Within r2SCAN+rVV10, triclinic As11Bi5O23 (No. 1) is found to have a ΔEf of -1.31 eV atom⁻¹.
Within rev-vdW-DF2, BiTeSe4 (P2/m) is found to have a ΔEf of -0.08 eV atom⁻¹.
orthorhombic ordered Sn2.5Ge0.5C2 (No. 44) was studied in LAK (remark: doubtful: it includes the strain energy of another functional's geometry), where its ΔEf equals 0.82 eV atom⁻¹.
Within r2SCAN+rVV10, tetragonal Cl4EuSr (No. 123) is found to have a ΔEf of -2.87 eV atom⁻¹.
Ta2Nb5V5 (P2/m) (1 + 1 superlattice) was studied in DFT-LDA (remark: doubtful: it includes the strain energy of another functional's geometry), where its ΔEf equals 0.10 eV atom⁻¹.
tetragonal B8Co2Ru18Ti9 (No. 127) was studied in r2SCAN meta-GGA, where its ΔEf equals -0.58 eV atom⁻¹.
Within r2SCAN meta-GGA, Li2Ba6NF11 (P-3m1) is found to have a ΔEf of -3.42 eV atom⁻¹.
Within r2SCAN meta-GGA, tetragonal Pt5ScZn4 (No. 123) is found to have a ΔEf of -0.76 eV atom⁻¹.
Ba2La2CuAgO8 (Amm2) was studied in MACE-MPA-0 (machine-learned potential), where its ΔEf equals -2.21 eV atom⁻¹.
Within r2SCAN meta-GGA, Mg2Pd2Pt4P (I4/mmm) is found to have a ΔEf of -0.65 eV atom⁻¹.
Within PET-OMAD-S (machine-learned potential), In2Pb5 (R-3m) is found to have a ΔEf of 0.03 eV atom⁻¹.
orthorhombic CoIr4Ru3 (No. 38) was studied in SevenNet-l3i5 (machine-learned potential), where its ΔEf equals 0.01 eV atom⁻¹.